Calculated properties

Hf3Ge in P42/n by r2SCAN meta-GGA => S_vib(50 K) 20.0 J/(mol K), S_vib(100 K) 60.0 J/(mol K), S_vib(200 K) 118.4 J/(mol K), S_vib(298 K) 156.0 J/(mol K), S_vib(600 K) 224.4 J/(mol K), S_vib(1000 K) 275.2 J/(mol K)
amorphous Ni50B40W10 by r2SCAN meta-GGA (remark: a learned potential made the glass) => density of states at the Fermi level 0.46 per eV per atom, bare electronic specific heat coefficient 1.3 ×10⁻⁴ k_B/K per atom
CaNiGa3 in I4mm by r2SCAN meta-GGA => energy above the hull (EAH) 52 meV per atom, atomization energy per atom 3.53 eV atom⁻¹, density of states at the Fermi level 0.44 per eV per atom, bare electronic specific heat coefficient γ 5.15 mJ/(mol K²), density ρ 5.71 g/cm3
SnCu4Ca2Sb3 in P-4m2, #115 by r2SCAN meta-GGA => energy above the hull (EAH) 47 meV per atom, atomization energy per atom 3.50 eV atom⁻¹, density of states at the Fermi level 0.30 per eV per atom, bare electronic specific heat coefficient γ 7.0 mJ/(mol K²), density ρ 6.39 g/cm3, formation enthalpy with spin-orbit coupling -0.430 eV atom⁻¹
ScCoC2 in P4/nmm by r2SCAN, quasi-harmonic to first order, at constant pressure, with the electrons' part, if any => heat capacity at constant pressure at room temperature (r2SCAN) 73.2 J/(mol K)
Ru3Ge in Fm-3m, on the lattice of Co3Ge by PBEsol+DMFT => Sommerfeld coefficient γ 16.980 mJ/(mol K²)
Ru3ZrC in Pm-3m, #221 by a learned potential, harmonic, on a structure that the potential relaxed and DFT didn't => upper-to-lower edge frequency ratio of the lowest phonon band gap (machine-learning potential, 1 if no gap) 1.56, EZP (ML potential) 51.5 meV per atom, vibrational entropy at 298 K from a machine-learning potential 123.5 J/(mol K)
AlEu2NaP3 in C2/m, #12 by r2SCAN meta-GGA => energy above the hull (EAH) 0.0 meV per atom, atomization energy per atom 3.84 eV atom⁻¹, density of states at the Fermi level 0.34 per eV per atom, bare electronic specific heat coefficient γ 5.60 mJ/(mol K²), density ρ 4.67 g/cm3
Ni4Co5 in I4/mmm, #139, +1.5% shear strain between [001] and [110] by PBEsol+DMFT => Sommerfeld coefficient γ 194.40 mJ/(mol K²)
lanthanum lutetium oxide (LaLuO3) in Pnma, #62 by r2SCAN meta-GGA => V(300 K) 14.77 Å^3/atom, mass density at room temperature 8.14 g/cm3, B_static 154 GPa, 0 K bulk modulus 151 GPa, 300 K bulk modulus 149 GPa, heat capacity at constant pressure (T = 300 K) 106.5 J/(mol K)
FeCrH in Pmma, #51 by PBEsol+DMFT => Sommerfeld coefficient γ 8.097 mJ/(mol K²)
Ag2Sr3Sb4 in C2/m, #12 by r2SCAN+rVV10 => energy above the hull (EAH) 94 meV per atom, atomization energy per atom 3.35 eV atom⁻¹, density of states at the Fermi level 0.06 per eV per atom, bare electronic specific heat coefficient γ 1.26 mJ/(mol K²), density ρ 6.13 g/cm3, formation enthalpy with spin-orbit coupling -0.760 eV atom⁻¹
TaCrAgS4 in Imma, #74 by r2SCAN meta-GGA => energy above the hull (EAH) 69 meV per atom, atomization energy per atom 4.61 eV atom⁻¹, density of states at the Fermi level 0.36 per eV per atom, bare electronic specific heat coefficient γ 5.88 mJ/(mol K²), density ρ 5.66 g/cm3, formation enthalpy with spin-orbit coupling -0.873 eV atom⁻¹
RuSn in Pm-3m by PBEsol+DMFT => Sommerfeld coefficient γ 0.962 mJ/(mol K²)
Au6Zr5Sc in Cm, #8 by r2SCAN meta-GGA => energy above the hull (EAH) 41 meV per atom, atomization energy per atom 5.02 eV atom⁻¹, density of states at the Fermi level 0.58 per eV per atom, bare electronic specific heat coefficient γ 16.4 mJ/(mol K²), density ρ 11.79 g/cm3, formation enthalpy with spin-orbit coupling -0.642 eV atom⁻¹
Mn2YBC in Cm, #8 by r2SCAN meta-GGA => energy above the hull (EAH) 54 meV per atom, atomization energy per atom 5.22 eV atom⁻¹, density of states at the Fermi level 0.28 per eV per atom, bare electronic specific heat coefficient γ 3.30 mJ/(mol K²), density ρ 5.99 g/cm3
Ti5S4 in I4/m, #87 by r2SCAN meta-GGA => energy above the hull (EAH) 84 meV per atom, atomization energy per atom 5.34 eV atom⁻¹, density of states at the Fermi level 0.82 per eV per atom, bare electronic specific heat coefficient γ 17.37 mJ/(mol K²), density ρ 4.12 g/cm3
cubic barium difluoride (BaF2) in Fm-3m, #225, started as fluorite by DFT (PBEsol) => min. optical phonon freq. at Γ (imag. as negative) 182.1 1/cm, mean linear thermal expansivity at room temperature 18.08 ×10⁻⁶ K⁻¹, Grüneisen parameter at room temperature 1.696, molar heat capacity at constant pressure and 300 K 71.64 J/(mol K), absolute entropy at 298.15 K 95.43 J/(mol K) [experiment: Grüneisen parameter 1.57 (CaF2 structure, thermodynamic), heat capacity 71.21 J/(mol K) (fluorite, 298 K), standard entropy 92.6 J/(mol K) (fluorite, 298 K)]
BaCoAgP in P4/nmm by r2SCAN meta-GGA => energy above the hull (EAH) 67 meV per atom, atomization energy per atom 3.85 eV atom⁻¹, density of states at the Fermi level 0.55 per eV per atom, bare electronic specific heat coefficient γ 5.24 mJ/(mol K²), density ρ 6.37 g/cm3
HfZrVSe6 in R3 by PBEsol+DMFT => Sommerfeld coefficient γ 50.913 mJ/(mol K²)
Al2Fe2V3 in R-3m, #166 by r2SCAN meta-GGA => atomization energy per atom 4.60 eV atom⁻¹, density of states at the Fermi level 0.42 per eV per atom, bare electronic specific heat coefficient γ 7.00 mJ/(mol K²), density ρ 5.89 g/cm3
Pt8Mg2As in P4/mmm, #123 by r2SCAN meta-GGA => energy above the hull (EAH) 8 meV per atom, atomization energy per atom 5.26 eV atom⁻¹, density of states at the Fermi level 0.74 per eV per atom, bare electronic specific heat coefficient γ 19.1 mJ/(mol K²), density ρ 16.27 g/cm3, formation enthalpy with spin-orbit coupling -0.521 eV atom⁻¹
Bi2MgIrO6 in P21/c by r2SCAN meta-GGA => energy above the hull (EAH) 54 meV per atom, atomization energy per atom 4.52 eV atom⁻¹, density of states at the Fermi level 0.10 per eV per atom, bare electronic specific heat coefficient γ 2.4 mJ/(mol K²), density ρ 9.69 g/cm3, formation enthalpy with spin-orbit coupling -1.394 eV atom⁻¹
LaMg2In2 in P4/nmm by r2SCAN meta-GGA => energy above the hull (EAH) 39 meV per atom, atomization energy per atom 2.85 eV atom⁻¹, density of states at the Fermi level 0.36 per eV per atom, bare electronic specific heat coefficient γ 4.20 mJ/(mol K²), density ρ 5.25 g/cm3